| compound | symmetry | functional | result |
|---|---|---|---|
| K₄LiIrSn₉ | I4mm, No. 107 | r²SCAN+rVV10 | unit cell volume (30 atoms) 1044 Å³; volume per atom 34.80 Å³ |
| Li₂MgZnAs₂ | P4̄m2, No. 115 | GGA-PBEsol | unit cell volume (6 atoms) 108.9 Å³; volume per atom 18.15 Å³ |
| Rb2Au2Hf2PN3 | Fmm2 | vdW-DF-cx | unit cell volume 991.2 Å³; number of formula units Z 4 |
| K₂MgCrF₆ | P4/mmm, No. 123 | r²SCAN | cell volume (10 atoms) 135.6 Å³ |
| Sr₂PdAg | P4/mmm, No. 123 | r²SCAN | volume of the conventional unit cell 110.2 Å³; number of atoms in the cell 4 |
| AlBAs₂ | R3m, No. 160 | LDA | cell volume (hexagonal axes, 24 atoms) 422.7 Å³ |
| Mg₄La₂AuAg | Amm2, No. 38 | r²SCAN | unit cell volume 399.9 Å³; number of atoms in the cell 16 |
| Ni20AlB14 | Fm-3m | r²SCAN | unit cell volume (140 atoms) 1184 Å³ |
| Mg4Pb2Se5S | C2/m | HSE06 | volume of the conventional unit cell 547.7 Å³; number of formula units Z 2; volume per atom 22.82 Å³ |
| WAlGe | P3212 | r²SCAN | cell volume V (Z = 3) 134.1 Å³; volume per atom 14.90 Å³ |
| HfNi₃ | R3̄m, No. 166 | r²SCAN+rVV10 | cell volume V (hexagonal axes) 447.8 Å³; number of formula units Z 9 |
| NbTa | Cmmm, No. 65 | r²SCAN | volume of the unit cell 72.15 Å³; number of formula units Z 2; volume per atom 18.04 Å³ |
| YTe₂ | P4/nmm, No. 129 | LDA | conventional cell volume (6 atoms) 165.7 Å³; volume per atom 27.62 Å³ |
| InGaSe₂ | R3m, No. 160 | PET-MAD-S 1.6+D3(BJ) (machine-learned potential) | conventional cell volume (hexagonal axes) 320.4 Å³; number of formula units Z 3 |
| SnGe₃ | Cm, No. 8 | GGA-PBEsol | cell volume V 615.8 Å³; number of atoms in the cell 24 |
| RbUSe₂Cl | P2₁/m, No. 11 | r²SCAN+rVV10 | unit cell volume 332.1 Å³; number of atoms in the cell 10; volume per atom 33.21 Å³ |
| chalcopyrite zinc germanium arsenide | - | HSE06 | volume of the conventional unit cell (Z = 4) 363.4 Å³; volume per atom 22.71 Å³ |
| LaCo₂BSi | I4mm, No. 107 | r²SCAN | cell volume V (10 atoms) 148.6 Å³; volume per atom 14.86 Å³ |
| Zr₂GeSiO₈ | C2/m, No. 12 | BEEF-vdW | unit-cell volume (24 atoms) 264.9 Å³ |
| GeSi7 | P-43m | GGA-PBEsol | conventional cell volume 165.4 Å³; number of formula units Z 1; volume per atom 20.68 Å³ |
| CsB₂NbO₆ | R3̄m, No. 166 | GGA-PBEsol | unit-cell volume (hexagonal axes, 30 atoms) 423.4 Å³; volume per atom 14.11 Å³ |
| Cd4Sn2S3Se3 | Cm | r²SCAN | volume of the conventional unit cell 552.0 Å³; number of formula units Z 2 |
| CsCuS | Cmcm, No. 63 | PET-OMat-S (machine-learned potential) | unit cell volume 413.7 Å³; number of atoms in the cell 12 |
| TaPt4Se8Te2 | P3m1 | rVV10 | unit cell volume (15 atoms) 350.2 Å³; volume per atom 23.34 Å³ |